Task: estimate the PBEsol result for RuZrSi in #189.
Answer: cell volume 140.3 Å³ and number of atoms in the cell 9

Q: What does PET-MAD-S 1.6 (machine-learned potential) give for CsSrInBr6 in P312?
A: The cell volume (Z = 1) is 388.2 Å³ and the volume per atom is 43.13 Å³.